Calculated properties

r2SCAN+rVV10 run on HgZrS2 (space group P2/m, No. 10) finished: energy above hull = 46 meV/atom, cohesive energy = 4.52 eV/atom, states at Fermi level = 0.22 per eV per atom, unenhanced Sommerfeld coefficient = 2.04 mJ/(mol K²), density = 5.90 g/cm³, formation energy with spin-orbit coupling = -1.284 eV/atom
DFT-r2SCAN run on Mg16AgZn12 (space group Cm, No. 8) finished: energy above hull = 38 meV/atom, cohesive energy = 1.74 eV/atom, states at Fermi level = 0.32 per eV per atom, unenhanced Sommerfeld coefficient = 22.0 mJ/(mol K²), density = 4.08 g/cm³
DFT-r2SCAN run on Sc2CuZn5 (space group Cmcm) finished: energy above hull = 94 meV/atom, cohesive energy = 2.67 eV/atom, states at Fermi level = 0.55 per eV per atom, unenhanced Sommerfeld coefficient = 10.32 mJ/(mol K²), density = 6.06 g/cm³
r2SCAN+rVV10 run on PtSn5Se4 (space group I4/mmm, No. 139) finished: energy above hull = 107 meV/atom, cohesive energy = 3.82 eV/atom, states at Fermi level = 0.24 per eV per atom, unenhanced Sommerfeld coefficient = 5.8 mJ/(mol K²), density = 7.39 g/cm³, formation energy with spin-orbit coupling = -0.383 eV/atom
DFT-r2SCAN run on Hf3Ni2Zn3 (space group P-62m, No. 189) finished: energy above hull = 39 meV/atom, cohesive energy = 4.46 eV/atom, states at Fermi level = 0.80 per eV per atom, unenhanced Sommerfeld coefficient = 15.12 mJ/(mol K²), density = 10.86 g/cm³, formation energy with spin-orbit coupling = -0.362 eV/atom
DFT-r2SCAN run on AuSn3P2 (space group I4/mmm) finished: energy above hull = 61 meV/atom, cohesive energy = 3.35 eV/atom, states at Fermi level = 0.40 per eV per atom, unenhanced Sommerfeld coefficient = 5.64 mJ/(mol K²), density = 7.76 g/cm³, formation energy with spin-orbit coupling = -0.020 eV/atom
DFT-r2SCAN run on Ti4Mn3Ru (space group P4/mmm, No. 123) finished: energy above hull = 0.0 meV/atom, cohesive energy = 4.65 eV/atom, states at Fermi level = 0.67 per eV per atom, unenhanced Sommerfeld coefficient = 12.56 mJ/(mol K²), density = 6.79 g/cm³
DFT-r2SCAN run on VWMo6 (space group P4/mmm, No. 123) finished: energy above hull = 2 meV/atom, cohesive energy = 5.86 eV/atom, states at Fermi level = 0.46 per eV per atom, unenhanced Sommerfeld coefficient = 8.72 mJ/(mol K²), density = 10.95 g/cm³, formation energy with spin-orbit coupling = -0.057 eV/atom
r2SCAN+rVV10 run on Mg10AuBi4 (space group I4/m) finished: energy above hull = 39 meV/atom, cohesive energy = 2.42 eV/atom, states at Fermi level = 0.30 per eV per atom, unenhanced Sommerfeld coefficient = 10.5 mJ/(mol K²), density = 5.29 g/cm³, formation energy with spin-orbit coupling = -0.261 eV/atom
DFT-r2SCAN run on Pd15PtCu4 (space group P4/mmm, No. 123) finished: energy above hull = 8 meV/atom, cohesive energy = 4.19 eV/atom, states at Fermi level = 1.12 per eV per atom, unenhanced Sommerfeld coefficient = 53.0 mJ/(mol K²), density = 11.86 g/cm³, formation energy with spin-orbit coupling = -0.051 eV/atom
DFT-r2SCAN run on Ca4Pd2Pt (space group R-3m, No. 166) finished: energy above hull = 53 meV/atom, cohesive energy = 3.86 eV/atom, states at Fermi level = 0.49 per eV per atom, unenhanced Sommerfeld coefficient = 8.12 mJ/(mol K²), density = 5.50 g/cm³, formation energy with spin-orbit coupling = -0.665 eV/atom
DFT-r2SCAN run on Mg3VNi2 (space group Fd-3m, No. 227) finished: energy above hull = 0.0 meV/atom, cohesive energy = 3.33 eV/atom, states at Fermi level = 0.29 per eV per atom, unenhanced Sommerfeld coefficient = 4.14 mJ/(mol K²), density = 4.31 g/cm³
DFT-r2SCAN run on Hf2FeAs2 (space group P63/mmc) finished: energy above hull = 174 meV/atom, cohesive energy = 5.37 eV/atom, states at Fermi level = 0.49 per eV per atom, unenhanced Sommerfeld coefficient = 5.80 mJ/(mol K²), density = 10.93 g/cm³, formation energy with spin-orbit coupling = -0.745 eV/atom
DFT-r2SCAN run on Sc2MgZrO (space group P4/mmm, No. 123) finished: energy above hull = 64 meV/atom, cohesive energy = 4.91 eV/atom, states at Fermi level = 0.64 per eV per atom, unenhanced Sommerfeld coefficient = 7.60 mJ/(mol K²), density = 4.10 g/cm³
r2SCAN+rVV10 run on silver antimony telluride (AgSbTe2) (space group P4/mmm, No. 123) finished: energy above hull = 67 meV/atom, cohesive energy = 2.79 eV/atom, states at Fermi level = 0.35 per eV per atom, unenhanced Sommerfeld coefficient = 3.32 mJ/(mol K²), density = 7.26 g/cm³, formation energy with spin-orbit coupling = -0.039 eV/atom; vs expt.: AgSbTe2 (Fm-3m): density 7.12 g/cm³ (composition may be Ag19Sb29Te52), formation enthalpy -0.115 eV/atom (298 K, EMF)
DFT-r2SCAN run on Ta3Mo2 (space group I4/mmm) finished: energy above hull = 1 meV/atom, cohesive energy = 7.20 eV/atom, states at Fermi level = 0.87 per eV per atom, unenhanced Sommerfeld coefficient = 10.25 mJ/(mol K²), density = 14.44 g/cm³, formation energy with spin-orbit coupling = -0.183 eV/atom
DFT-r2SCAN run on La21Mn8C12Bi7 (space group Fm-3m) finished: energy above hull = 0.0 meV/atom, cohesive energy = 5.14 eV/atom, states at Fermi level = 0.35 per eV per atom, unenhanced Sommerfeld coefficient = 39.8 mJ/(mol K²), density = 7.01 g/cm³, formation energy with spin-orbit coupling = -0.640 eV/atom
DFT-r2SCAN run on Y2Pd4Ga3 (space group Cmce, No. 64) finished: energy above hull = 0.0 meV/atom, cohesive energy = 4.57 eV/atom, states at Fermi level = 0.49 per eV per atom, unenhanced Sommerfeld coefficient = 10.35 mJ/(mol K²), density = 8.42 g/cm³
DFT-r2SCAN run on DyCo5P3 (space group Pnma, No. 62) finished: energy above hull = 0.0 meV/atom, states at Fermi level = 0.22 per eV per atom, unenhanced Sommerfeld coefficient = 4.77 mJ/(mol K²), density = 8.46 g/cm³, net moment without 4f moments = 0.00 μB per formula unit
DFT-r2SCAN run on La3PtAu3 (space group C2/m) finished: energy above hull = 27 meV/atom, cohesive energy = 4.94 eV/atom, states at Fermi level = 0.62 per eV per atom, unenhanced Sommerfeld coefficient = 10.22 mJ/(mol K²), density = 10.93 g/cm³, formation energy with spin-orbit coupling = -0.983 eV/atom
r2SCAN+rVV10 run on Ba6As2NTe (space group P21/c, No. 14) finished: energy above hull = 113 meV/atom, cohesive energy = 3.87 eV/atom, states at Fermi level = 0.23 per eV per atom, unenhanced Sommerfeld coefficient = 5.4 mJ/(mol K²), density = 5.03 g/cm³, formation energy with spin-orbit coupling = -1.195 eV/atom
DFT-r2SCAN run on Sr2Mg3In4 (space group Cmce, No. 64) finished: energy above hull = 68 meV/atom, cohesive energy = 2.39 eV/atom, states at Fermi level = 0.52 per eV per atom, unenhanced Sommerfeld coefficient = 11.07 mJ/(mol K²), density = 4.69 g/cm³
DFT-r2SCAN run on MgNiAgIn (space group F-43m, No. 216) finished: energy above hull = 97 meV/atom, cohesive energy = 3.03 eV/atom, states at Fermi level = 0.37 per eV per atom, unenhanced Sommerfeld coefficient = 3.52 mJ/(mol K²), density = 7.69 g/cm³
r2SCAN+rVV10 run on C20H20F6PS12 (space group P1) finished: energy above hull = 146 meV/atom, cohesive energy = 4.48 eV/atom, states at Fermi level = 0.10 per eV per atom, unenhanced Sommerfeld coefficient = 14.2 mJ/(mol K²), density = 1.86 g/cm³